Calculated properties

Na2Rh (Fm-3m) was studied in r²SCAN+SOC (remark: another spin order may be lower), where its net moment equals 0.89 μB/formula unit.
Within TASK, SnIrPtO$_{6}$ (Cm) (remark: another spin order may be lower) is found to have a magnetic moment per formula unit of 1.00 μB.
MnFe$_{2}$Co$_{3}$ (P4/mmm) was studied in MS1, where its total magnetic moment per formula unit equals 14.01 μB.
Within GGA-PBEsol, Na3Li3Zn2NiO6 (P31m) (remark: another spin order may be lower) is found to have a magnetic moment of 2.00 μB/formula unit.
CoPd$_{3}$Ni$_{4}$ (I4/mmm) was studied in r²SCAN, where its magnetic moment equals 6.28 μB/formula unit.
Within GGA-PBEsol, RbNaMnH$_{6}$ (F$\bar{4}$3m) (remark: another spin order may be lower) is found to have a magnetic moment per formula unit of 3.00 μB.
Within r²SCAN+U, Rb$_{3}$U$_{3}$Ge$_{2}$O$_{13}$ (P$\bar{6}$2c) is found to have a net magnetic moment of 0.00 μB per formula unit.
CsK$_{2}$PuI$_{6}$ (R3) was studied in r²SCAN+rVV10, where its total magnetic moment equals 5.0 μB/formula unit.
Within r²SCAN, TiMn$_{3}$B$_{4}$ (Pm) (remark: the magnetic order is undecided) is found to have a magnetic moment of 0.00 μB/formula unit.
MgP$_{2}$O$_{6}$ (C2/c) was studied in HSE06, where its magnetic moment equals 0.00 μB per formula unit.
LiCrS2 (P-3m1) was studied in GGA-PBE, where its magnetic moment per formula unit equals 0.00 μB.
Within r²SCAN, Tb$_{3}$Co$_{2}$Ge$_{3}$ (Cmcm) (remark: 4f moments left out) is found to have a magnetic moment of 0.00 μB/formula unit.
MgReN$_{3}$ (Ama2) was studied in r²SCAN, where its magnetic moment equals 0.00 μB/formula unit.
Ba$_{2}$PbSe (Cmcm) was studied in r²SCAN+rVV10, where its total magnetic moment equals 0.00 μB per formula unit.
Sr2ScGaO5 (Ima2) was studied in r²SCAN, where its net moment equals 0.00 μB/formula unit.
NaZr3N4 (R-3m) was studied in r²SCAN, where its magnetic moment per formula unit equals 0.00 μB.
V$_{3}$RhGaTe$_{8}$ (R3m) was studied in r²SCAN (remark: another spin order may be lower), where its magnetic moment per formula unit equals 4.70 μB.
Within HSEsol, Rb$_{2}$TlScI$_{6}$ (Fm$\bar{3}$m) is found to have a net moment of 0.00 μB/formula unit.
Within r²SCAN, Li2PdH2 (I4/mmm) is found to have a total spin moment of 0.00 μB/formula unit.
AgTi$_{3}$Te$_{6}$ (R$\bar{3}$) was studied in r²SCAN+rVV10, where its magnetic moment per formula unit equals 0.00 μB.
Within r²SCAN, Sr8Ir4CoPt3 (R3m) (remark: another spin order may be lower) is found to have a total magnetic moment per formula unit of 2.21 μB.
Rb$_{2}$K$_{3}$RuO$_{6}$ (C2/m) was studied in r²SCAN, where its total magnetic moment equals 0.00 μB/formula unit.
Within PBE+U, SrGdCuSe3 (Pnma) (remark: other calculations of this phase find no net moment) is found to have a total spin moment per formula unit of 7.00 μB.
Within BEEF-vdW, MoIr$_{2}$Co (Ama2) (remark: other calculations of this phase find no net moment) is found to have a magnetic moment per formula unit of 0.77 μB.
Hf2Be2I (P-6m2) was studied in GGA-PBE, where its net magnetic moment equals 0.00 μB per formula unit.
C1b MnPtSn was studied in GGA-PBE, where its total spin moment equals 3.68 μB/formula unit.
RbHf7Nb2N10 (P-6m2) was studied in r²SCAN, where its net moment equals 0.00 μB/formula unit.
Within HSE06, Fe3Pd4Co (I4/mmm) (remark: another spin order may be lower) is found to have a net magnetic moment of 13.29 μB per formula unit.
CrVTe$_{4}$ (P2$_{1}$/c) was studied in r²SCAN+rVV10, where its net magnetic moment equals 0.00 μB per formula unit.
InFeO$_{2}$ (Fddd) was studied in r²SCAN, where its net moment per formula unit equals 0.00 μB.
SrRh (Pnma) was studied in r²SCAN (remark: the magnetic order is undecided), where its total magnetic moment equals 0.00 μB per formula unit.
Within r²SCAN, Cr$_{4}$AlGeC$_{2}$ (P$\bar{6}$m2) is found to have a total magnetic moment of 0.00 μB/formula unit.